First-principles data

1. NdBi2O4I (P4/mmm): DFT-r2SCAN cell volume V 154.2 Å³, number of atoms in the cell 8, volume per atom 19.27 Å³